Simulation summary

Mg2Hg2Se3S (Pm) by r2SCAN meta-GGA => mean separation ⟨d⟩ between selenium and its 4 closest neighbors 2.613 angstrom, mean separation ⟨d⟩ between sulfur and its 4 closest neighbors 2.551 angstrom
cubic Hf3N4 (I-43d), -2.4% uniaxial strain along [111] by PET-OMat-S (machine-learned potential) => E_strained − E_unstrained 5.986 meV/atom, σ (uniaxial, tension positive) -7.479 GPa